Calculated properties

We ran r²SCAN+rVV10 on the triclinic Ag(AsF6)2(001) surface in P-1, #2 (terminated by F over F and AsF) (remark: The electron affinity lies outside the usual range, so it may be wrong) and found that its displacement of surface fluorine atoms away from the middle of the slab is 0.01 Å.
We ran r²SCAN with spin–orbit coupling on orthorhombic Mg3HgO4 in Cmmm, #65 (remark: The undoped crystal's own electrons and holes change the coefficient by 10 μV/K or more up to 10¹⁸ per cm³ at 900 K, and the second set's often at heavier doping and lower temperature too. Those values hang on the gap, and on giving electrons and holes the same relaxation time. r2SCAN usually makes a gap too narrow. HSE06 gives these bands a gap of 2.09 eV) and found that its intrinsic Seebeck coefficient at 900 K is -403 uV/K.
When monoclinic Ca2CePuN4 in P2/m, #10 is calculated with r²SCAN, the m_e*[010] is 5.9 mₑ, the conduction-band effective mass at 8° from the normal to the (001) plane is 8.2 mₑ and the conduction-band effective mass at 8° from the a axis is 12 mₑ.
We ran r²SCAN on cubic Mg3PtN in Pm-3m, #221 and found that its elastic modulus c11 is 188 GPa, its elastic modulus c12 is 65.9 GPa and its elastic modulus c44 is 64.1 GPa.